Q: What does PBEsol+DMFT give for rhombohedral MoTaCN in No. 160 (on the lattice of TaNbCN)?
A: The coefficient of the T-linear term in the electronic heat capacity is 3.980 mJ/(mol K²).

Task: estimate the PBEsol+DMFT result for cubic RhCoV6 in No. 200.
Answer: coefficient of the T-linear term in the electronic heat capacity 19.040 mJ/(mol K²)

Q: What does PBEsol+DMFT give for the (110) surface of PdAu2Sn2Sb2 in C2/m (3.9 Å film)?
A: The coefficient of the T-linear term in the electronic heat capacity is 2.863 mJ/(mol K²).

Task: estimate the PBEsol+DMFT result for NbCo4Ga in F-43m.
Answer: coefficient of the T-linear term in the electronic heat capacity 20.862 mJ/(mol K²)

Task: estimate the PBEsol+DMFT result for rhombohedral CuLuO3 in No. 167.
Answer: coefficient of the T-linear term in the electronic heat capacity 4.395 mJ/(mol K²)

Q: What does PBEsol+DMFT give for trigonal Ni2IrV2Si4 in No. 156 (-2% uniaxial strain along [0001])?
A: The coefficient of the T-linear term in the electronic heat capacity is 40.392 mJ/(mol K²).

Task: estimate the PBEsol+DMFT result for a 2D form of monoclinic VTeSe4 in No. 12 (4 layers).
Answer: coefficient of the T-linear term in the electronic heat capacity 42.096 mJ/(mol K²)

Q: What does PBEsol+DMFT give for tetragonal NbTa4Se4 in No. 87?
A: The coefficient of the T-linear term in the electronic heat capacity is 12.303 mJ/(mol K²).

Q: What does PBEsol+DMFT give for cubic NiTa in No. 221?
A: The coefficient of the T-linear term in the electronic heat capacity is 7.338 mJ/(mol K²).

Task: estimate the PBEsol+DMFT result for CaCoAuSi2 in I-4m2.
Answer: coefficient of the T-linear term in the electronic heat capacity 20.690 mJ/(mol K²)

Q: What does PBEsol+DMFT give for tetragonal FeCrV in No. 129?
A: The coefficient of the T-linear term in the electronic heat capacity is 23.403 mJ/(mol K²).

Task: estimate the PBEsol+DMFT result for orthorhombic AlMo2 in No. 69.
Answer: coefficient of the T-linear term in the electronic heat capacity 4.989 mJ/(mol K²)

Q: What does PBEsol+DMFT give for Mn3Pt in Pm-3m (+1% biaxial strain in the (110) plane)?
A: The coefficient of the T-linear term in the electronic heat capacity is 89.36 mJ/(mol K²).

Task: estimate the PBEsol+DMFT result for trigonal W2V2S7Te in No. 156.
Answer: coefficient of the T-linear term in the electronic heat capacity 36.77 mJ/(mol K²)

Q: What does PBEsol+DMFT give for tetragonal NiCo5Ir in No. 107?
A: The coefficient of the T-linear term in the electronic heat capacity is 79.52 mJ/(mol K²).

Task: estimate the PBEsol+DMFT result for hexagonal Al3Zn2NiY3 in No. 189.
Answer: coefficient of the T-linear term in the electronic heat capacity 14.193 mJ/(mol K²)

Q: What does PBEsol+DMFT give for the tetragonal Pt2Ti2Mg(1 0 0) surface in No. 127 (3.8 Å film)?
A: The coefficient of the T-linear term in the electronic heat capacity is 24.065 mJ/(mol K²).

Q: What does PBEsol+DMFT give for cubic GaCo4Se8 in No. 216?
A: The coefficient of the T-linear term in the electronic heat capacity is 25.99 mJ/(mol K²).

Task: estimate the PBEsol+DMFT result for orthorhombic Cr2Ti2CN in No. 74.
Answer: coefficient of the T-linear term in the electronic heat capacity 8.166 mJ/(mol K²)

Q: What does PBEsol+DMFT give for AgCoP in P4/nmm?
A: The coefficient of the T-linear term in the electronic heat capacity is 8.910 mJ/(mol K²).

Q: What does PBEsol+DMFT give for cubic AlTiAu2 in No. 225?
A: The coefficient of the T-linear term in the electronic heat capacity is 5.792 mJ/(mol K²).

Task: estimate the PBEsol+DMFT result for LaCoB2 in Cc.
Answer: coefficient of the T-linear term in the electronic heat capacity 1.364 mJ/(mol K²)

Task: estimate the PBEsol+DMFT result for tetragonal Co4NbTi5 in No. 123.
Answer: coefficient of the T-linear term in the electronic heat capacity 46.98 mJ/(mol K²)

Task: estimate the PBEsol+DMFT result for monoclinic RhLaSi2 in No. 11.
Answer: coefficient of the T-linear term in the electronic heat capacity 7.552 mJ/(mol K²)